Computed values

compound & symmetry & theory & mean interband ε2 from 800 to 2500 nm \\
\hline
Sr-Rh-Ga compound SrRh2Ga2 & I4/mmm, tetragonal & r2SCAN & 38 \\